DFT results

## Ra2Sr2SiGe [P-4m2]
HSE12s results
remark: doubtful
hole mass (harmonic mean over directions): 0.529 m_e

## Tl3HgNp3S8 [P-1]
r2SCAN+rVV10 results
mean electron effective mass: 3.10 m_e

## Ni3In2Sb [P-6m2]
r2SCAN results
density: 8.56 g/cm³
cohesive energy: 3.79 eV/atom
states at Fermi level: 0.355 per eV per atom

## Tl2AgNpBr8 [P2/m]
r2SCAN+U results
mean Bader charge (Tl): 0.75 e
mean Bader charge (Ag): 0.64 e
mean Bader charge (Np): 2.18 e
mean Bader charge (Br): -0.54 e

## w-aluminium nitride, Sc_Al–Ge_Al pair
HSE06 results
remark: some electrons of Ge_Al–Sc_Al(-2) may be the host's own
net spin moment (charge -2): 1 μB

## YTi2Ru3 [P4/mmm]
r2SCAN results
bulk modulus: 182 GPa

## Cd2HgSe3 [I-4m2], As_Se defect (next to 4 Cd), on 1 of 15 sublattice sites
PBEsol results
substitution energy: 1.9 eV

## CsBC2F8 [P2_1/m]
r2SCAN results
electron density of states mass: 1.1 m_e
effective density of conduction states at 300 K: 3e+19 per cm³
distance to the next conduction band: 0.47 eV
hole mass: 11 m_e
hole density of states mass: 11 m_e
effective density of valence states at 300 K: 9.3e+20 per cm³